Calculated properties

C2 Si1 Zr1 (P6₃mc)
functional: PET-OMat-S (machine-learned potential)
conventional cell volume: 108.5 Å³
number of formula units Z: 2

B1 In1 Sb2 (R3m)
functional: r²SCAN
conventional cell volume (hexagonal axes, Z = 3): 315.3 Å³

Al1 As1 Ba2 Se6 (P4/mmm)
functional: PBE
conventional cell volume: 270.6 Å³
number of formula units Z: 1

tungsten titanium oxide (WTiO₄) (Cmmm)
functional: PET-OMat-S (machine-learned potential)
remark: doubtful: it relaxed to a cell whose proportions differ from the given one's by over 8%
conventional cell volume: 138.4 Å³
number of formula units Z: 2

rock-salt TiN (Fm3̄m)
functional: GFN1-xTB (tight binding)
conventional cell volume: 73.40 Å³
number of atoms in the cell: 8

C1 F1 Sr1 (C2/m)
functional: HSEsol
conventional cell volume: 206.8 Å³
number of formula units Z: 4

magnesium osmium hydride (Mg₃OsH₈) (C2)
functional: r²SCAN
conventional cell volume: 218.4 Å³
number of atoms in the cell: 24